First-principles data

| compound | symmetry | case | method | result |
|---|---|---|---|---|
| Na3LiP2O7 | C2221 | temp. 300 K | r2SCAN | median group velocity v_g of the heat carriers 2.3 km/s |
| KV5S8 | Cm | at 600 K | r2SCAN | median heat-carrier speed in the most thermally conductive direction 2.2 km/s; median τ of heat-carrying phonons along the κ_max direction 2.7 ps |
| AuSiF6 | P-1 | at 300 K | r2SCAN+rVV10 | median heat-carrier speed in the most thermally conductive direction 2.0 km/s |
| GdOBr (gadolinium oxybromide) | P4/nmm | temp. 600 K | r2SCAN+rVV10 | median heat-carrier speed in the most thermally conductive direction 2.1 km/s; median τ of heat-carrying phonons along the κ_max direction 3.8 ps |
| Rb2SrP2O6 | C2/m | temp. 300 K | r2SCAN | median group velocity v_g of the heat carriers 2.2 km/s; median lifetime of heat-carrying phonons 2.7 ps |
| AlSiSe3 | P-31m | temp. 300 K | r2SCAN+rVV10 | median group velocity of heat-carrying phonons along the direction of lowest thermal conductivity 1.9 km/s; median lifetime of heat-carrying phonons along the direction of lowest thermal conductivity 52 ps |
| Mg2Ga2Se5 | P-3m1 | at 300 K | r2SCAN+rVV10 | median heat-carrier speed in the most thermally conductive direction 1.7 km/s; median τ of heat-carrying phonons along the κ_max direction 14 ps |
| SnGeSe2 | Pmn21 | temp. 600 K | r2SCAN+rVV10 | median group velocity of heat-carrying phonons along the direction of lowest thermal conductivity 1.3 km/s; median lifetime of heat-carrying phonons along the direction of lowest thermal conductivity 13 ps |
| ZnB2O4 (zinc metaborate) | C2/c | temp. 300 K | r2SCAN | median group velocity of heat-carrying phonons along the direction of lowest thermal conductivity 2.5 km/s; median lifetime of heat-carrying phonons along the direction of lowest thermal conductivity 5.7 ps |
| BaSiTeO6 | P312 | temp. 300 K | r2SCAN | median heat-carrier speed in the most thermally conductive direction 2.2 km/s; median τ of heat-carrying phonons along the κ_max direction 10 ps |
| SrNiTeO6 | P312 | temp. 300 K | r2SCAN+U | median group velocity of heat-carrying phonons along the direction of lowest thermal conductivity 2.0 km/s; median lifetime of heat-carrying phonons along the direction of lowest thermal conductivity 14 ps |
| ThFeAsN | P4/nmm | at 600 K | r2SCAN | median heat-carrier speed in the most thermally conductive direction 1.8 km/s; median τ of heat-carrying phonons along the κ_max direction 9.7 ps |
| IrSbS4 | C2/m | at 600 K | r2SCAN+rVV10 | median group velocity of heat-carrying phonons along the direction of lowest thermal conductivity 1.1 km/s; median lifetime of heat-carrying phonons along the direction of lowest thermal conductivity 46 ps |
| LiUO2(BO3) | P21/c | temp. 600 K | r2SCAN | median heat-carrier speed in the most thermally conductive direction 2.0 km/s; median τ of heat-carrying phonons along the κ_max direction 3.5 ps |
| Sr2V2O7 (strontium pyrovanadate) | C2/m | temp. 300 K | r2SCAN | median group velocity v_g of the heat carriers 2.8 km/s |
| W3MoSe6S2 | P3m1 | temp. 600 K | r2SCAN+rVV10 | median heat-carrier speed in the most thermally conductive direction 2.3 km/s; median τ of heat-carrying phonons along the κ_max direction 27 ps |
| BaLaAgS3 | Pnma | temp. 300 K | r2SCAN+rVV10 | median heat-carrier speed in the most thermally conductive direction 1.5 km/s; median τ of heat-carrying phonons along the κ_max direction 9.0 ps |
| Ba3P3N7 | P2/c | temp. 300 K | r2SCAN | median heat-carrier speed in the most thermally conductive direction 2.4 km/s; median τ of heat-carrying phonons along the κ_max direction 28 ps |
| BaSrAuN | Cmcm | temp. 300 K | r2SCAN+rVV10 | median heat-carrier speed in the most thermally conductive direction 1.3 km/s; median τ of heat-carrying phonons along the κ_max direction 2.3 ps |
| Ba2WO5 | Pnma | temp. 300 K | r2SCAN | median heat-carrier speed in the most thermally conductive direction 1.7 km/s; median τ of heat-carrying phonons along the κ_max direction 2.2 ps |
| UP2S7 | Fddd | temp. 600 K | r2SCAN+rVV10 | median group velocity of heat-carrying phonons along the direction of lowest thermal conductivity 1.1 km/s; median lifetime of heat-carrying phonons along the direction of lowest thermal conductivity 11 ps |
| Dy2OS2 | Pnma | temp. 300 K | r2SCAN | median group velocity of heat-carrying phonons along the direction of lowest thermal conductivity 1.8 km/s; median lifetime of heat-carrying phonons along the direction of lowest thermal conductivity 34 ps |
| NaBeSb | P63/mmc | temp. 300 K | r2SCAN | median group velocity of heat-carrying phonons along the direction of lowest thermal conductivity 1.7 km/s; median lifetime of heat-carrying phonons along the direction of lowest thermal conductivity 11 ps |
| Pr2Ta2O7Cl2 | C2/m | temp. 300 K | r2SCAN | median group velocity of heat-carrying phonons along the direction of lowest thermal conductivity 1.9 km/s; median lifetime of heat-carrying phonons along the direction of lowest thermal conductivity 16 ps |